Sn<sub>3</sub>Ir<sub>2</sub>CoSc<sub>3</sub> [P-62m, No. 189] was studied in r2SCAN meta-GGA, where its mean Bader charge (Sc) equals 1.59 e, its mean Bader charge (Co) equals -0.74 e, its mean Bader charge (Ir) equals -1.82 e and its mean Bader charge (Sn) equals -0.12 e.
Within r2SCAN+rVV10, iodosyl sulfate [C2/c, No. 15] is found to have a mean Bader charge (S) of 4.03 e, a mean Bader charge (I) of 1.69 e and a mean Bader charge (O) of -1.23 e.